Simulation summary

Calculations on HgCa16Ba7Br48 in Cm with r2SCAN0 yield a unit cell volume (144 atoms) of 5289 Å³.
With DFT (PBEsol), we obtain for Ag2BaSiSe3S in Cm a unit cell volume (Z = 2) of 391.3 Å³ and a volume per atom of 24.46 Å³.
With DFT (PBEsol), we obtain for MoNb3Ti4N4 in I4mm a unit-cell volume of 294.2 Å³ and a number of formula units Z of 2.
Calculations on WSSe in R3m with PBE+D3(BJ) yield a cell volume (hexagonal axes, Z = 3) of 166.8 Å³.
Calculations on Fe8O15H6 in C2 with r2SCAN+U+rVV10 yield a volume of the unit cell (58 atoms) of 521.4 Å³.
With optB88-vdW, we obtain for Na3Li3TePo2 in Imm2 a cell volume V of 535.4 Å³ and a number of atoms in the cell of 18.
Calculations on HgCd2O3 in R-3m with SevenNet-0 (machine-learned potential) yield a unit cell volume (hexagonal axes, 18 atoms) of 286.2 Å³.
Calculations on BaSe2 in C2/m with r2SCAN+rVV10 yield a volume of the unit cell (Z = 2) of 190.2 Å³.